According to PET-MAD-S 1.6 (machine-learned potential), CsCl-type RuSi (Pm-3m) has a unit-cell volume of 24.75 Å³, a number of formula units Z of 1 and a volume per atom of 12.37 Å³.
At the PET-MAD-S 1.6 (machine-learned potential) level, C3HfMoTa (C2/c, no. 15) shows a cell volume V (Z = 4) of 268.0 Å³.
At the DFT (r2SCAN) level, LaPdAl2Ge (I4mm) shows a unit cell volume of 200.0 Å³ and a number of formula units Z of 2.
At the r²SCAN+rVV10 level, GeTe4Zr (Cmc2_1, no. 36) shows a unit cell volume (Z = 4) of 718.8 Å³.
At the r²SCAN+rVV10 level, In2TeSe5 (P21212) shows a unit cell volume of 486.7 Å³ and a number of atoms in the cell of 16.
At the DFT-PBEsol level, F6GeNaTl (F-43m, no. 216) shows a conventional cell volume of 567.1 Å³, a number of formula units Z of 4 and a volume per atom of 15.75 Å³.
At the r²SCAN+rVV10 level, GePW2 (P4mm, no. 99) shows a volume of the conventional unit cell of 57.62 Å³ and a number of formula units Z of 1.
At the r²SCAN-L level, Ni2Sc3Zn (P4/mmm, no. 123) shows a unit cell volume (Z = 1) of 99.53 Å³.